Within r2SCAN+rVV10, monoclinic Bi3Se2Te2 [C2/m] is found to have an energy above the convex hull of 136 meV/atom, a cohesive energy (E_coh) of 2.79 eV atom⁻¹, a total DOS at the Fermi energy of 0.36 per eV per atom, a bare electronic specific heat coefficient γ of 6.02 mJ/(mol K²), a calculated density of 7.19 g/cm^3 and an energy of formation including the spin-orbit interaction of -0.155 eV atom⁻¹.
Within r2SCAN, orthorhombic Fe3Ni13 [Amm2] is found to have an energy above the convex hull of 75 meV/atom, a cohesive energy (E_coh) of 4.68 eV atom⁻¹, a total DOS at the Fermi energy of 0.93 per eV per atom, a bare electronic specific heat coefficient γ of 34.9 mJ/(mol K²) and a calculated density of 8.96 g/cm^3.
monoclinic BaMg3Pt2 [C2/m] was studied in r2SCAN, where its energy above the convex hull equals 28 meV/atom, its cohesive energy (E_coh) equals 3.81 eV atom⁻¹, its total DOS at the Fermi energy equals 0.39 per eV per atom, its bare electronic specific heat coefficient γ equals 5.52 mJ/(mol K²), its calculated density equals 7.31 g/cm^3 and its energy of formation including the spin-orbit interaction equals -0.685 eV atom⁻¹.
monoclinic Au3Zn8 [C2/m] was studied in r2SCAN, where its energy above the convex hull equals 31 meV/atom, its cohesive energy (E_coh) equals 2.16 eV atom⁻¹, its total DOS at the Fermi energy equals 0.17 per eV per atom, its bare electronic specific heat coefficient γ equals 4.3 mJ/(mol K²), its calculated density equals 11.33 g/cm^3 and its energy of formation including the spin-orbit interaction equals -0.167 eV atom⁻¹.
Within r2SCAN, AuSn2 alloyed with Fe at 4 of 8 Au positions (remark: it fails the test of stability) is found to have a volumetric change from elements to compound of -0.592 %, a formation enthalpy of 0.0294 eV/atom and a decomposition energy (compound minus competing phases) of 0.11 eV/atom.
Within r2SCAN, trigonal CaCu8Sc3 [P3m1] is found to have an energy above the convex hull of 44 meV/atom, a cohesive energy (E_coh) of 3.95 eV atom⁻¹, a total DOS at the Fermi energy of 0.65 per eV per atom, a bare electronic specific heat coefficient γ of 18.5 mJ/(mol K²) and a calculated density of 6.20 g/cm^3.
Within PBEsol+DMFT, rhombohedral CoNi3 (10-10) [R-3m] (4.2 Å film) is found to have a γ of 121.00 mJ/(mol K²).
tetragonal CuGa4Ir3La2 [P-4m2] was studied in r2SCAN, where its energy above the convex hull equals 46 meV/atom, its cohesive energy (E_coh) equals 5.15 eV atom⁻¹, its total DOS at the Fermi energy equals 0.67 per eV per atom, its bare electronic specific heat coefficient γ equals 15.8 mJ/(mol K²), its calculated density equals 10.54 g/cm^3 and its energy of formation including the spin-orbit interaction equals -0.697 eV atom⁻¹.